r2SCAN gives BaAl2O(BO3)2 (R32) a formation energy per atom of -3.06 eV atom⁻¹.
r2SCAN predicts that CuZnS2 (P-4m2) has a formation energy per atom of -0.61 eV atom⁻¹.
SevenNet-0 (machine-learned potential) predicts that NaLiMgGeO4 (Cm) (1 + 1 superlattice) has a formation energy per atom of -2.05 eV atom⁻¹.
LDA predicts that PtGeSeTe (#123) (remark: doubtful: it includes the strain energy of another functional's geometry) has a formation energy per atom of -0.11 eV atom⁻¹.
r2SCAN predicts that AlSrNaTeO₆ (#82) has a formation energy per atom of -2.29 eV atom⁻¹.
r2SCAN predicts that BeYC (#129) has a formation energy per atom of -0.34 eV atom⁻¹.
r2SCAN gives rock-salt TaC (Fm-3m) a formation energy per atom of -0.69 eV atom⁻¹. Measurements on it find a formation enthalpy of -142.7 kJ/mol, or -0.73936 eV/atom (298.15 K).
r2SCAN+rVV10 gives Sn2Sb2Se5 (P-3m1) a formation energy per atom of -0.34 eV atom⁻¹. Experimentally, Sn2Sb2Se5 (phase not stated) has a formation enthalpy of -338.6 kJ/mol, or -0.3899 eV/atom (298 K, EMF).
HSE06 predicts that PtGeS (#29) has a formation energy per atom of -0.71 eV atom⁻¹.
r2SCAN+D4 gives ZnTeO3 (R-3) a formation energy per atom of -1.32 eV atom⁻¹. Experiment gives ZnTeO3 (amorphous) a formation enthalpy of -689.6 kJ/mol.
r2SCANh predicts that Pb₂BaTeO₆ (#12) has a formation energy per atom of -1.59 eV atom⁻¹.
r2SCAN+rVV10 predicts that K₅Sb₂Br (#140) has a formation energy per atom of -0.86 eV atom⁻¹.